Computed values

PBEsol gives cubic TiTc₂Ga [Fm3̄m] a cell volume V (Z = 4) of 226.1 Å³.
LDA predicts that rhombohedral Cd₂TiSnO₆ [R3] has a cell volume V (hexagonal axes, Z = 3) of 361.9 Å³.
PET-MAD-S 1.6 (machine-learned potential) gives cubic Zr₆CuIn [Pm3̄] a cell volume V of 170.4 Å³ and a number of formula units Z of 1.
PBEsol gives NaCl-type ScBi a cell volume V of 209.8 Å³, a number of atoms in the cell of 8 and a volume per atom of 26.23 Å³.